## BaAg$_2$MgF$_6$ in P2$_1$/c, monoclinic
r²SCAN results
E$_{hull}$: 77 meV atom⁻¹
energy of cohesion: 4.27 eV per atom
density: 5.37 g/cm3

## CsTl$_2$GaF$_6$ in R-3m, rhombohedral
r²SCAN results
E$_{hull}$: 13 meV atom⁻¹
energy of cohesion: 3.89 eV per atom
density: 5.77 g/cm3
ΔH$_f$ (incl. SOC): -2.553 eV per atom

## Na3Ag3Sb2 in R-3m
r2SCAN+rVV10 results
E$_{hull}$: 19 meV atom⁻¹
energy of cohesion: 2.61 eV per atom
density: 5.22 g/cm3
ΔH$_f$ (incl. SOC): -0.300 eV per atom

## KScCl$_2$F$_2$ in P4/mmm, tetragonal
r²SCAN results
E$_{hull}$: 5 meV atom⁻¹
energy of cohesion: 4.75 eV per atom
density: 2.37 g/cm3

## Ni$_3$GeS$_4$ in C2, monoclinic
r²SCAN results
E$_{hull}$: 54 meV atom⁻¹
energy of cohesion: 4.11 eV per atom
density: 4.58 g/cm3

## KNaMoO$_4$ in P2$_1$/m, monoclinic
r²SCAN results
E$_{hull}$: 58 meV atom⁻¹
energy of cohesion: 4.91 eV per atom
density: 2.95 g/cm3

## V7Sb3O24 in P1
r2SCAN+U results
E$_{hull}$: 0.0 meV atom⁻¹
density: 3.44 g/cm3
ΔH$_f$ (incl. SOC): -2.120 eV per atom

## Sm3ReO7 in Amm2
r²SCAN results
remark: 4f levels left out
E$_{hull}$: 29 meV atom⁻¹
density: 8.25 g/cm3
M$_{tot}$ (excl. 4f): 0.00 μB per formula unit